Simulation summary

formula; space group; method; remark; result
FeOsO4; C2/m; r2SCAN+U; -; "density ρ 8.07 g/cc; signed distance to the hull of all other phases (positive above) 26 meV atom⁻¹; DOS at EF 0.03 per eV per atom"
Ti3Ga2N2; P-3m1; r2SCAN; -; "density ρ 5.78 g/cc; signed distance to the hull of all other phases (positive above) 34 meV atom⁻¹; E_coh per atom 5.49 eV/atom; DOS at EF 0.38 per eV per atom"
SrCaPb; Pnma; r2SCAN; -; "density ρ 5.19 g/cc; signed distance to the hull of all other phases (positive above) -33 meV atom⁻¹; E_coh per atom 2.99 eV/atom"
non-crystalline (Al2O3)0.493(MgO)0.328(ZrO2)0.179; -; r2SCAN+rVV10; a learned potential made the glass; density ρ 3.44 g/cc
Pa3Ge; Pm-3m; r2SCAN; -; "density ρ 14.19 g/cc; E_coh per atom 6.07 eV/atom; DOS at EF 1.87 per eV per atom"
TiTaAl2; I4/mmm; PBEsol; -; "density ρ 7.35 g/cc; signed distance to the hull of all other phases (positive above) 27 meV atom⁻¹; DOS at EF 0.68 per eV per atom"
Hf4TaGe3; I4/mcm; PBEsol; -; "density ρ 12.88 g/cc; signed distance to the hull of all other phases (positive above) 35 meV atom⁻¹; DOS at EF 0.57 per eV per atom"
Co3Sn4; C2/m; r2SCAN; -; density ρ 8.62 g/cc
Nb3C2; R-3m; r2SCAN+rVV10; -; "density ρ 7.79 g/cc; signed distance to the hull of all other phases (positive above) 13 meV atom⁻¹; E_coh per atom 7.80 eV/atom; DOS at EF 0.34 per eV per atom"
Sr3PrMg8(PO4)8; P1; PBEsol; -; "density ρ 3.17 g/cc; signed distance to the hull of all other phases (positive above) 64 meV atom⁻¹"
ZrNbSi2; P-1; r2SCAN; -; "density ρ 6.02 g/cc; signed distance to the hull of all other phases (positive above) 126 meV atom⁻¹; E_coh per atom 6.10 eV/atom; DOS at EF 0.32 per eV per atom"
BaIn2PbO6; R-3; HSE06; -; "density ρ 6.404 g/cc; mean nearest-neighbour distance 2.201 angstrom; lattice parameter a 5.637 angstrom; lattice parameter c 18.94 angstrom; average distance from the In site to its 3 nearest neighbors 2.137 angstrom"
non-crystalline (HfO2)0.947(La2O3)0.053; -; r2SCAN+rVV10; a learned potential made the glass; "density ρ 9.076 g/cc; modulus of elasticity in tension 138.279 GPa; average cation coordination number 6.448; average bond distance 2.145 angstrom; energy of formation -3.739 eV/atom"
Cu2AlO4; P2/m; r2SCAN+U; -; "density ρ 4.43 g/cc; signed distance to the hull of all other phases (positive above) 145 meV atom⁻¹"
praseodymium calcium oxyborate; Cm; r2SCAN; -; density ρ 3.55 g/cc
a-Zr30Cu20Ni20Nb15Ti15 (at.%); -; r2SCAN; a learned potential made the glass; density ρ 7.28 g/cc
ZnIn5Al3SnN10; P1; r2SCAN; -; "density ρ 6.06 g/cc; signed distance to the hull of all other phases (positive above) 29 meV atom⁻¹; E_coh per atom 4.30 eV/atom"
LiPd2H; Fd-3m; r2SCAN; -; "density ρ 6.057 g/cc; mean nearest-neighbour distance 2.089 angstrom; lattice parameter a 7.853 angstrom; average distance from the Li site to its 20 nearest neighbors 3.313 angstrom"
PdSn2; Fm-3m; r2SCAN; -; "density ρ 8.373 g/cc; mean nearest-neighbour distance 2.808 angstrom; lattice parameter a 6.485 angstrom; average distance from the Pd site to its 8 nearest neighbors 2.808 angstrom"
TlAuS2; I-42d; optB86b-vdW; -; "density ρ 7.55 g/cc; signed distance to the hull of all other phases (positive above) 209 meV atom⁻¹; DOS at EF 0.08 per eV per atom"
HfPtZn; Pnma; r2SCAN; -; "density ρ 14.19 g/cc; signed distance to the hull of all other phases (positive above) 65 meV atom⁻¹; E_coh per atom 5.35 eV/atom; DOS at EF 0.51 per eV per atom"
NbAl2C3; R-3m; r2SCAN+rVV10; -; "density ρ 4.50 g/cc; signed distance to the hull of all other phases (positive above) 83 meV atom⁻¹; E_coh per atom 6.50 eV/atom; DOS at EF 0.13 per eV per atom"
non-crystalline Ga2O3-In2O3 (molar ratio 50:50); -; r2SCAN+rVV10; a learned potential made the glass; "density ρ 6.069 g/cc; average cation coordination number 5.050; average bond distance 2.034 angstrom; energy of formation -1.886 eV/atom"
Pd5Te3; C2; r2SCAN+rVV10; -; "density ρ 9.24 g/cc; signed distance to the hull of all other phases (positive above) 29 meV atom⁻¹; E_coh per atom 4.06 eV/atom; DOS at EF 0.33 per eV per atom"
Fe3(AsO3)(AsO4)2; P1; r2SCAN+U; -; density ρ 3.68 g/cc
BiInTa2O8; P2/c; r2SCAN+rVV10; -; "density ρ 8.94 g/cc; signed distance to the hull of all other phases (positive above) 10 meV atom⁻¹; E_coh per atom 6.29 eV/atom"
CaNi8Zn11Ge4; Imm2; r2SCAN+rVV10; -; "density ρ 7.87 g/cc; signed distance to the hull of all other phases (positive above) 78 meV atom⁻¹; E_coh per atom 3.40 eV/atom; DOS at EF 0.31 per eV per atom"
Y4TiF16; P-1; r2SCAN+rVV10; -; density ρ 4.18 g/cc
CuMnOSe; P6_3mc; r2SCAN+rVV10; -; "density ρ 6.02 g/cc; signed distance to the hull of all other phases (positive above) 202 meV atom⁻¹; E_coh per atom 4.21 eV/atom; DOS at EF 0.20 per eV per atom"
CaPdCu4; P-6m2; r2SCAN; -; "density ρ 7.24 g/cc; signed distance to the hull of all other phases (positive above) 0 meV atom⁻¹; E_coh per atom 3.87 eV/atom; DOS at EF 0.30 per eV per atom"
amorphous Sn56In20Si15Ga9 oxide; -; r2SCAN+rVV10; a learned potential made the glass; density ρ 5.96 g/cc
Ca2Cu2Sn3; Cmcm; r2SCAN+rVV10; -; "density ρ 5.88 g/cc; signed distance to the hull of all other phases (positive above) 40 meV atom⁻¹; E_coh per atom 3.73 eV/atom; DOS at EF 0.36 per eV per atom"